Simulation summary

r2SCAN+rVV10 gives IrLiCl6 (C2, monoclinic) a cohesive energy with spin-orbit coupling of 3.00 eV/atom.
r2SCAN shifted to the HSE06 gap predicts that TlHIF7 (P-1, triclinic) has a refractive index at long wavelengths of 1.67, an electronic permittivity of 2.78, a refractive index at 589 nm of 1.69, a birefringence at long wavelengths of 0.088, a birefringence at 589 nm of 0.094 and a Abbe number of 36.
r2SCAN+rVV10 predicts that NiThI (C2/m) has a states at the Fermi level of 0.42 per eV per atom.
hybrid DFT (HSE06) gives Ag3B6O10I (Pnma, orthorhombic) a calculated least direct gap of 4.06 eV, a calculated band gap with spin-orbit coupling of 3.97 eV and a calculated least direct gap with spin-orbit coupling of 3.97 eV.